Calculated properties

Task: estimate the r²SCAN result for NiPd3Zn2 (Cmmm).
Answer: magnetic moment per formula unit 0.00 μB

Q: What does r2SCANh give for K2HgCdSb2 (P-4m2)?
A: The total magnetization is 0.00 μB per formula unit.

Task: estimate the PBE result for CeZr2Si2H (P4/mmm).
Answer: magnetic moment 0.00 μB/formula unit

Task: estimate the r2SCAN+rVV10 result for AgCuHgGeTe4 (I-4).
Answer: magnetic moment per formula unit 0.00 μB

Task: estimate the r²SCAN result for MgRh3 (Pm-3m).
Answer: magnetic moment 0.00 μB per formula unit

Task: estimate the LDA result for CrNi5 (P4/mmm).
Answer: total magnetic moment 0.00 μB per formula unit

Q: What does r2SCAN+rVV10 give for LiHf4Te8 (C2/m)?
A: The magnetic moment is 0.00 μB per formula unit.

Task: estimate the HSE06 result for Sc2VO5 (Cmcm).
Answer: net moment 0.00 μB/formula unit